Computed values

DFT (LDA) predicts that C₄H₈N₂O₄ (C2/m) (under +3.6% shear between [100] and [010]) (remark: doubtful) has a mean electron effective mass of 1.77 electron masses. DFT-r2SCAN predicts that Ga₆Sb₄O₁₅ (P6₃mc) has a formation energy of -1.74 eV per atom.